Computed values

We ran MACE-MPA-0 (machine-learned potential) on SrMgO2 (Pnma, #62) and found that its unit-cell volume (Z = 4) is 228.7 Å³.

We ran r2SCAN meta-GGA on Li3Sc5Co4 (P4/mmm, #123) and found that its volume of the unit cell (12 atoms) is 213.2 Å³.

When Ca3Ge3Te2S4 (P-3m1, #164) is calculated with r2SCAN meta-GGA, the volume of the conventional unit cell is 286.2 Å³ and the number of formula units Z is 1.

We ran vdW-DF3-opt1 on Sr2C3 (Pnnm, #58) and found that its unit cell volume is 195.3 Å³ and its number of atoms in the cell is 10.

We ran DFT (PBEsol) on VZrTiN3 (P3m1, #156) and found that its unit-cell volume (Z = 1) is 59.09 Å³ and its volume per atom is 9.849 Å³.

We ran DFT (PBEsol) on HfSnS4 (Imma, #74) and found that its cell volume (Z = 4) is 550.2 Å³.

When Nb5Pd2 (I4/mmm, #139) is calculated with MACE-MPA-0 (machine-learned potential), the volume of the unit cell (14 atoms) is 242.2 Å³.

We ran r2SCAN meta-GGA on ordered Sr0.5Ca0.5O (R-3m, #166) and found that its cell volume V (hexagonal axes, 12 atoms) is 186.5 Å³ and its volume per atom is 15.55 Å³.

We ran LAK on CaI2 (P-3m1, #164) and found that its cell volume (Z = 1) is 126.5 Å³ and its volume per atom is 42.17 Å³.

We ran DFT (PBEsol) on ordered Ta0.5Nb0.5Se4 (P422, #89) and found that its volume of the conventional unit cell (10 atoms) is 220.1 Å³ and its volume per atom is 22.01 Å³.

When SrMn2O8 (P-3m1, #164) is calculated with rVV10, the unit cell volume (11 atoms) is 169.4 Å³ and the volume per atom is 15.40 Å³.

We ran HSE06 hybrid DFT on Ba7SrW8N24 (P1, #1) and found that its unit-cell volume is 662.4 Å³ and its number of formula units Z is 1.

We ran TM on Hf2Zr4Si3 (Amm2, #38) and found that its unit-cell volume (Z = 2) is 344.8 Å³ and its volume per atom is 19.16 Å³.

When PdAg2Cu3Sn6 (P3m1, #156) is calculated with r2SCAN meta-GGA, the volume of the unit cell is 244.1 Å³ and the number of formula units Z is 1.

We ran r2SCAN meta-GGA on LaCuNiP2 (I-4m2, #119) and found that its cell volume (10 atoms) is 164.8 Å³.

When HfTeH2 (R3m) is calculated with TPSS, the cell volume (hexagonal axes, Z = 3) is 164.2 Å³.

When V2GaSi (P6_3/mmc, #194) is calculated with DFT (PBEsol), the cell volume (Z = 2) is 118.5 Å³.

When ordered Ga0.25In0.75N (Cm, #8) is calculated with PET-MAD-S 1.6+D3(BJ) (machine-learned potential), the cell volume V (16 atoms) is 229.1 Å³ and the volume per atom is 14.32 Å³.

When Al3PAs2 (Cmc2_1, #36) is calculated with PET-MAD-S 1.6 (machine-learned potential), the cell volume (Z = 4) is 531.2 Å³.

We ran r2SCAN meta-GGA on Bi5GeS5 (C2/m) and found that its unit cell volume is 592.9 Å³ and its number of atoms in the cell is 22.

We ran DFT (PBEsol) on Mg2CdY3Cu3 (Amm2, #38) and found that its unit cell volume is 367.1 Å³, its number of formula units Z is 2 and its volume per atom is 20.39 Å³.

When Al3VN4 (P6_3/mmc, #194) is calculated with r2SCAN meta-GGA, the volume of the unit cell (Z = 2) is 132.2 Å³.

When wurtzite CdO (P6_3mc, #186) is calculated with rSCAN, the conventional cell volume is 65.58 Å³ and the number of atoms in the cell is 4.

When Y3ScRh4Te4 (P-43m, #215) is calculated with MACE-MPA-0+D3(BJ) (machine-learned potential), the volume of the unit cell is 262.7 Å³ and the number of formula units Z is 1.

When Be2SSe (I-42d) is calculated with r2SCAN meta-GGA, the conventional cell volume is 252.7 Å³, the number of atoms in the cell is 16 and the volume per atom is 15.80 Å³.

When wurtzite CdSe (P6_3mc, #186) is calculated with bond-order (force field), the cell volume V is 110.5 Å³, the number of formula units Z is 2 and the volume per atom is 27.62 Å³.

When NbMo (I4_1/amd, #141) is calculated with PET-OMat-S (machine-learned potential), the cell volume V is 270.7 Å³, the number of formula units Z is 8 and the volume per atom is 16.92 Å³.

When Janus SnSSe (P3m1, #156) is calculated with PBE+D3(BJ), the volume of the unit cell (Z = 1) is 72.16 Å³.

When CaAuP (Cmcm, #63) is calculated with DFT (PBEsol), the cell volume V (12 atoms) is 243.0 Å³ and the volume per atom is 20.25 Å³.

When LaIrC2 (P41) is calculated with DFT (PBEsol), the unit cell volume is 237.8 Å³ and the number of formula units Z is 4.

We ran r2SCAN+rVV10 on La2Bi (I4/mmm) and found that its unit-cell volume is 405.0 Å³ and its number of formula units Z is 4.

We ran DFT (PBEsol) on InNa2AgO2 (I4mm) and found that its unit cell volume (12 atoms) is 202.3 Å³.